Simulation summary

compound  symmetry  case  theory  result
Nb4SiTe4  Pbam  -  r2SCAN+rVV10  atomic volume 26 Å3/atom
cubic SrPd<sub>5</sub>  #216  -  DFT-PBEsol  bulk elastic modulus 129 GPa
tetragonal calcium hydride iodide  #129  at 300 K  r2SCAN+rVV10  frequency below which phonons contribute 50% of κ<sub>L</sub> in 100 nm grains 52 cm-1; frequency below which phonons contribute 90% of κ<sub>L</sub> in 100 nm grains 147 cm-1
Ti2O  Cmcm  -  DFT-HSE06  near-Fermi-level density of states (DOS, window half-width ≈ 0.2 eV) 0.235 states/eV per atom
YIrAl11  C2/m  -  DFT-r2SCAN  plasma frequency 5.39 eV; root mean square (RMS) electron velocity on the Fermi surface 6.90 ×10⁵ m/s; resistivity–mean free path product (ρλ) 12.7 ×10⁻¹⁶ Ω m²; minimum unscreened plasma frequency 4.49 eV; maximum plasma frequency 6.26 eV; resistivity × MFP along the best axis 9.67 ×10⁻¹⁶ Ω m²
monoclinic hafnium dioxide  -  diffusion of interstitial He, neutral  DFT-HSE06  2D migration barrier in the (1 0 0) plane 1.71 eV
orthorhombic ScZr<sub>8</sub>Bi  #65  -  r2SCAN+rVV10  theoretical density 7.05 g/cm³; E<sub>coh</sub> 5.57 eV per atom; electronic density of states at the Fermi level N(E<sub>F</sub>) 0.844 per eV per atom
orthorhombic lithium metaborate  #33  -  G0W0@r2SCAN  calculated smallest direct gap from G0W0 with spin-orbit coupling 11.99 eV; calculated E<sub>g</sub>,dir − E<sub>g</sub> (G0W0+SOC) 0.40 eV
tetragonal strontium magnesium molybdenum oxide  -  -  DFT-HSE06  ion-clamped dielectric constant 4.16; refractive index 2.04; birefringence 0.007; sub-bandgap reflectance 0.117; clamped-ion polarisability 15.1 Å³ per formula unit
monoclinic barium tellurate  #14  (10-2) facet, BaO termination above O, from the bulk band edges  DFT-r2SCAN  surface ionization energy 5.6 eV
orthorhombic Sr<sub>4</sub>BiAsN  #63  -  r2SCAN+rVV10  plasma frequency 2.13 eV; root mean square (RMS) electron velocity on the Fermi surface 3.19 ×10⁵ m/s; resistivity–mean free path product (ρλ) 36.9 ×10⁻¹⁶ Ω m²; minimum unscreened plasma frequency 1.49 eV; maximum plasma frequency 2.40 eV; resistivity × MFP along the best axis 29.4 ×10⁻¹⁶ Ω m²
hexagonal Tc<sub>3</sub>Pd  #194  -  DFT-r2SCAN  interband imaginary permittivity ε″ at 3 eV 37; interband imaginary permittivity ε″ at 5 eV 9.5
tetragonal La<sub>4</sub>In<sub>2</sub>O  #139  -  DFT-r2SCAN  middle principal plasma frequency normalised by the highest 0.85; solar absorptance of a flat surface 48 %; visible light transmittance of a film 10 nm thick 34 %; negative of the ratio of the real to the imaginary part of the permittivity at 633 nm 0.05; power reflection coefficient at 633 nm 50 %; ΔR between polarizations at 633 nm 3 points
orthorhombic TlSnPS<sub>4</sub>  #33  (100) facet, S termination above S and Tl  r2SCAN+rVV10  scalar surface stress ½ Tr f (positive if tensile) 0.1 N/m
YbAu  Pm-3m  -  DFT-r2SCAN  D(E<sub>F</sub>) 0.98 per eV per atom
trigonal KMgIrCl<sub>6</sub>  #149  on the lattice of RbMgIrCl6  DFT-HSE06  calculated direct band gap 3.921 eV; 50th-percentile optical transition energy 10.60 eV